When AsGa3N4 in Pmm2 is calculated with PET-OMat-S (machine-learned potential), the lowest zone-center optical phonon frequency (negative if imaginary) is -168.6 cm^-1.

We ran r2SCAN+rVV10 on the molybdenum nickel phosphide Mo5NiP2 in P-4 and found that its volume per atom is 14 Å^3/atom.

We ran r2SCAN + SOC on FeRh4CuIn2 intermetallic in P4/mmm and found that its MCA constant is -0.42 MJ/m³, its magnetic anisotropy ΔE is -0.31 meV per magnetic atom and its magnetization due to electron spin is 0.48 T.

We ran r2SCAN meta-GGA on the barium platinum indium oxide Ba2PtInO6 in R-3m and found that its magnetic moment per atom is 0.1 μB/atom.